[SCAN] ordered InGaS2.5Se0.5 [C2]: enthalpy of formation = -0.60 eV/atom